MgRuCo2C in P4/mmm, #123 by PBEsol+DMFT => largest lasting moment of a d shell in the paramagnet 0.552 μB, largest instantaneous moment of a d shell 1.489 μB, mass enhancement of the quasiparticles 1.973
Li3RuO4 in P2/c, #13 by PBEsol+DMFT => largest lasting moment of a d shell in the paramagnet 2.301 μB, largest instantaneous moment of a d shell 2.624 μB
Mo2GaC MAX phase in P63/mmc, F substituting for C, 1 in 8 by PBEsol+DMFT => largest lasting moment of a d shell in the paramagnet 0.158 μB, largest instantaneous moment of a d shell 1.755 μB
Mn2P2O7 in P21/c, #14 by PBEsol+DMFT => largest lasting moment of a d shell in the paramagnet 4.873 μB, largest instantaneous moment of a d shell 4.886 μB
HfNb3Mo2N6 in P3m1, O substituting for N (site 5 of 6), 16.7% O by PBEsol+DMFT => largest lasting moment of a d shell in the paramagnet 0.236 μB, largest instantaneous moment of a d shell 1.835 μB
Ni2AuZn in I4/mmm, #139, -1.5% biaxial strain in the (001) plane by PBEsol+DMFT => largest lasting moment of a d shell in the paramagnet 0.192 μB, largest instantaneous moment of a d shell 0.969 μB, mass enhancement of the quasiparticles 1.835
Ti2Ag3 in I4/mmm, #139 by PBEsol+DMFT => largest lasting moment of a d shell in the paramagnet 0.655 μB, largest instantaneous moment of a d shell 1.791 μB, mass enhancement of the quasiparticles 1.616
MgNiAl2 in Cmcm, #63 by PBEsol+DMFT => largest lasting moment of a d shell in the paramagnet 0.024 μB, largest instantaneous moment of a d shell 0.908 μB, mass enhancement of the quasiparticles 1.053
wolframite-type NiMoO4 in P2/c by PBEsol+DMFT (remark: not the ground state) => largest lasting moment of a d shell in the paramagnet 1.814 μB, largest instantaneous moment of a d shell 1.871 μB
BaLaNiBiO6 in Cm, #8 by PBEsol+DMFT => largest lasting moment of a d shell in the paramagnet 0.237 μB, largest instantaneous moment of a d shell 1.291 μB, mass enhancement of the quasiparticles 1.530
Mn8Ge in I4/mmm, #139 by PBEsol+DMFT => largest lasting moment of a d shell in the paramagnet 0.576 μB, largest instantaneous moment of a d shell 2.115 μB, mass enhancement of the quasiparticles 1.741
Mn3Sn in P63/mmc, #194, +3.6% shear strain between [0001] and [1-100] by PBEsol+DMFT => largest lasting moment of a d shell in the paramagnet 2.053 μB, largest instantaneous moment of a d shell 2.707 μB
HfCo6Ga5 in Cmmm, (010) surface, 6.1 Å film by PBEsol+DMFT => largest lasting moment of a d shell in the paramagnet 0.627 μB, largest instantaneous moment of a d shell 1.528 μB, mass enhancement of the quasiparticles 2.048
Sr4RuFe3O12 in P4/mmm, #123, neutral missing Fe atom (site 1 of 3), 40-atom cell by PBEsol+DMFT => largest lasting moment of a d shell in the paramagnet 3.450 μB, largest instantaneous moment of a d shell 3.644 μB
WRu3Al2 in P4/mmm, #123, -2% biaxial strain in the (100) plane by PBEsol+DMFT => largest lasting moment of a d shell in the paramagnet 0.092 μB, largest instantaneous moment of a d shell 1.476 μB, mass enhancement of the quasiparticles 1.083
ZrV2Ga4 in I4/mmm by PBEsol+DMFT => largest lasting moment of a d shell in the paramagnet 0.227 μB, largest instantaneous moment of a d shell 1.905 μB, mass enhancement of the quasiparticles 1.233
Mn5Al8 in R3m, #160 by PBEsol+DMFT => largest lasting moment of a d shell in the paramagnet 0.761 μB, largest instantaneous moment of a d shell 2.105 μB
TaCoIr in P63/mmc by PBEsol+DMFT => largest lasting moment of a d shell in the paramagnet 0.208 μB, largest instantaneous moment of a d shell 1.417 μB, mass enhancement of the quasiparticles 1.256
TiTaNb2Co8 in P-4m2, #115 by PBEsol+DMFT => largest lasting moment of a d shell in the paramagnet 0.238 μB, largest instantaneous moment of a d shell 1.753 μB
Ca2PdRh in Fm-3m, #225 by PBEsol+DMFT => largest lasting moment of a d shell in the paramagnet 0.026 μB, largest instantaneous moment of a d shell 0.881 μB, mass enhancement of the quasiparticles 1.028
Fe7Co2 in P-3m1, #164, +0.5% biaxial strain in the (0001) plane by PBEsol+DMFT => largest lasting moment of a d shell in the paramagnet 2.040 μB, largest instantaneous moment of a d shell 2.469 μB
Hf4CrC2N3 in I4mm, #107, on the lattice of Ti4CrC2N3 by PBEsol+DMFT => largest lasting moment of a d shell in the paramagnet 0.923 μB, largest instantaneous moment of a d shell 2.062 μB, mass enhancement of the quasiparticles 1.789
PrPtPdIn in P63mc by PBEsol+DMFT => largest lasting moment of a d shell in the paramagnet 0.016 μB, largest instantaneous moment of a d shell 0.720 μB, mass enhancement of the quasiparticles 1.004
NbAl6 in C2/m by PBEsol+DMFT => largest lasting moment of a d shell in the paramagnet 0.102 μB, largest instantaneous moment of a d shell 1.736 μB, mass enhancement of the quasiparticles 1.038
TiSi in P213, on the lattice of MnSi by PBEsol+DMFT => largest lasting moment of a d shell in the paramagnet 0.139 μB, largest instantaneous moment of a d shell 1.661 μB, mass enhancement of the quasiparticles 1.108
MoTa3Co7Cu in P3m1 by PBEsol+DMFT => largest lasting moment of a d shell in the paramagnet 0.377 μB, largest instantaneous moment of a d shell 1.796 μB, mass enhancement of the quasiparticles 1.403
Mn2Ga2Ge in P-3m1, #164 by PBEsol+DMFT => largest lasting moment of a d shell in the paramagnet 1.679 μB, largest instantaneous moment of a d shell 2.479 μB, mass enhancement of the quasiparticles 3.825
VCu2 in Cmcm, #63 by PBEsol+DMFT => largest lasting moment of a d shell in the paramagnet 1.081 μB, largest instantaneous moment of a d shell 2.206 μB, mass enhancement of the quasiparticles 1.958
Co2Pd2Ni3 in Cm, #8 by PBEsol+DMFT => largest lasting moment of a d shell in the paramagnet 1.666 μB, largest instantaneous moment of a d shell 1.898 μB
Sc2MnNi2 in Immm, #71 by PBEsol+DMFT (remark: not the ground state) => largest lasting moment of a d shell in the paramagnet 3.336 μB, largest instantaneous moment of a d shell 3.516 μB
LaFeSi2 in R-3m, #166 by PBEsol+DMFT => largest lasting moment of a d shell in the paramagnet 0.394 μB, largest instantaneous moment of a d shell 1.724 μB, mass enhancement of the quasiparticles 1.352
ordered LuTa0.5Nb0.5O4 in P2, #3, on the lattice of Gd2TaNbO8 by PBEsol+DMFT => largest lasting moment of a d shell in the paramagnet 0.031 μB, largest instantaneous moment of a d shell 1.363 μB